First-principles data

## rhombohedral NbLu₆O₁₂ in R-3
r2SCAN results
formation energy: -3.60 eV/atom

## RbInS2 in C2/c
LDA results
formation energy: -0.99 eV/atom

## orthorhombic AlGa₃PAs₃ in Amm2
LDA results
remark: doubtful: it includes the strain energy of another functional's geometry
formation energy: -0.37 eV/atom

## VO(SeO4) in C2/c
r2SCAN results
formation energy: -1.43 eV/atom

## trigonal Ga₃InSbAs₃ in P3m1
LDA results
remark: doubtful: it includes the strain energy of another functional's geometry
formation energy: -0.22 eV/atom

## monoclinic Sr₃Li₄Si₂N₆ in C2/m
r2SCAN results
formation energy: -1.07 eV/atom

## monoclinic ZnSiP in C2/m
r2SCAN results
formation energy: -0.18 eV/atom

## tetragonal Co₁₂CrV₃ in P4/mmm
r2SCAN results
formation energy: 0.02 eV/atom

## trigonal Sn₂Ag₂HfSc in P3m1
r2SCAN results
formation energy: -0.30 eV/atom

## hexagonal MnCsBr₃ in P6₃/mmc
vdW-DF-cx results
formation energy: -1.28 eV/atom

## Mn₀.₅Hf₀.₅CoGe in Pnma, configurationally random alloy
r2SCAN results
formation energy: -0.40 eV/atom

## monoclinic Ti₇Ga₄O₂₀ in C2/m
r2SCAN results
formation energy: -2.92 eV/atom

## orthorhombic CuLi₇ in Pmmm
PET-OMat-S (machine-learned potential) results
remark: doubtful: it relaxed to a cell whose proportions differ from the given one's by over 8%
formation energy: 0.00 eV/atom

## Y4PSeS2 in P2/m
r2SCAN results
formation energy: -2.15 eV/atom

## orthorhombic SnWTi₆ in Amm2
r2SCAN results
formation energy: -0.12 eV/atom

## tetragonal Sn₂BeMgAs₄ in I-4
r2SCAN results
formation energy: -0.32 eV/atom

## CaLa4Mg in P4/mmm
r2SCAN results
formation energy: -0.02 eV/atom

## AuSb2 in Cmcm
r2SCAN+rVV10 results
formation energy: -0.01 eV/atom
experiment: AuSb2 (Pa-3): formation enthalpy -19.46 kJ/mol (298 K)

## SrVHO2 in P4/mmm
r2SCAN results
formation energy: -2.28 eV/atom

## monoclinic La₂Ba₂O₂S₃ in C2/m
r2SCAN+D3(BJ)-ATM results
remark: doubtful: it includes the strain energy of another functional's geometry
formation energy: -2.91 eV/atom

## hexagonal AlGa₂Au₆ in P-62m
r2SCAN results
formation energy: -0.12 eV/atom

## tetragonal TlSe
PET-OMat (a learned potential that was trained on PBE), at its own relaxed structure and not DFT's results
formation energy: -0.29 eV/atom
experiment: formation enthalpy -14.65 kcal/mol, or -0.3176 eV/atom (298 K)

## tetragonal Pt₅ZrSb in P4/mmm
r2SCAN results
formation energy: -0.77 eV/atom

## orthorhombic Mg₂Gd₂O₅ in Pnnm
r2SCAN results
formation energy: -3.27 eV/atom

## tetragonal AgPd₂Mn in P4/mmm
r2SCAN results
formation energy: -0.34 eV/atom

## tetragonal InNi₂Pr₂ in P4/mbm
r2SCAN results
formation energy: -0.41 eV/atom

## orthorhombic Al₂ZrSc₅ in Pbam
r2SCAN results
formation energy: -0.26 eV/atom

## costibite CoSbS in Pmn2₁
RPA@r2SCAN results
formation energy: -0.45 eV/atom

## rhombohedral TiHf₆N₇ in R-3m
rSCAN results
remark: doubtful: it includes the strain energy of another functional's geometry
formation energy: -2.00 eV/atom

## orthorhombic Al₅Cu₂NiIr₂ in Amm2
r2SCAN+rVV10 results
remark: doubtful: it includes the strain energy of another functional's geometry
formation energy: -0.63 eV/atom

## tetragonal NiCo₂Ta in P4/mmm
r2SCAN results
formation energy: -0.17 eV/atom

## tetragonal CsN₃
r2SCAN results
formation energy: -0.19 eV/atom
experiment: formation enthalpy -4.7 kcal/mol (298 K)